Simulation summary

tetragonal CdSnGe2Te4 in P4/mmm, No. 123 by r2SCAN+rVV10 -> total magnetic moment per atom 0.00 μ_B/atom
orthorhombic Mg3WN3 in Cmcm, No. 63, at 600 K by r²SCAN -> median mean free path Λ of thermal energy carriers 29 nm, median speed of heat-carrying phonons 3.4 km s⁻¹, median phonon scattering time for heat-carrying modes 7.4 ps
ZnBi2PbO6 in R3 by MACE-MPA-0 (machine-learned potential) -> cell volume per atom 14.9 Å³/atom
orthorhombic MgGa2TiO6 in Imma, No. 74 by r²SCAN -> total magnetic moment per atom 0.00 μ_B/atom
tetragonal LaZr2Ga2 in I4/mmm, No. 139, (1 0 0) surface, 4.3 Å film by r²SCAN -> work function 3.23 eV
orthorhombic Mg2NiRhSb2 in Ibam, No. 72 by r²SCAN -> D(E_F) with spin-orbit interaction 0.56 per eV per atom
NiP2TeO8 in P-1 by r2SCAN+U and HSE06 -> static dielectric constant 8.2
trigonal LaNb7O19 in P321, No. 150 by r²SCAN -> n_o 2.407, n_c 2.441
monoclinic GeSb4S7 in P21/m, No. 11, holes by HSE06 + spin-orbit coupling -> peak thermoelectric power factor per relaxation time at 300 K 5.5 ×10¹⁰ W/(m K² s), peak thermoelectric power factor per relaxation time at 600 K 13 ×10¹⁰ W/(m K² s), peak thermoelectric power factor per relaxation time at 900 K 20 ×10¹⁰ W/(m K² s)
orthorhombic YAu2Ge in Cmcm, No. 63 by r²SCAN -> Y 4d orbital occupancy per atom 2.1, occupied Y 4d band centre relative to E_F -2.93 eV, Au 5d orbital occupancy per atom 9.6, occupied Au 5d band centre relative to E_F -5.00 eV, Ge 4s orbital occupancy per atom 1.5, occupied Ge 4s band centre relative to E_F -8.87 eV
I41/a SrMoO4(101) on P63/mmc WS2(0001) by r2SCAN+rVV10 with HSE06 band edges -> ΔE_v (film relative to the substrate) -1.37 eV, ΔE_c (film relative to the substrate) 2.31 eV
PbSnTe2 in P4/mmm, Sn 3d5/2 core level by HSE06 -> BE relative to the VBM 483.33 eV